Crystal	Space group	Functional	Remark	Polycrystalline P-wave velocity [km/s]	Transverse wave speed cT in a polycrystalline solid [km/s]	θD from elastic constants [K]
Cs2 I6 Se1	Fm-3m, cubic	PET-MAD-S 1.6 (machine-learned potential)	-	1.898	1.044	98.39
Al1 Cu2 Ga1 Se2 Te2	C2, monoclinic	HSEsol+SOC	-	4.317	2.300	265.3
Co4Ni	Immm	PBEsol	-	6.470	3.493	531.6
B2 Ba2 Ca1 S5 Se1	Cm, monoclinic	PBEsol	-	4.221	2.158	250.6
Hf2Zr4Si3	Amm2	PBEsol	-	5.598	3.200	396.9
Fe1 Pt8 Ru3	C2/m, monoclinic	PBEsol	not the ground state	4.951	2.598	355.9
Sc3 Si1 Sn1 Zn4	P-6, hexagonal	HSE06	-	5.593	3.398	426.9
Co1 Fe8 Pt3	P2/m, monoclinic	PBEsol	-	4.852	2.436	352.3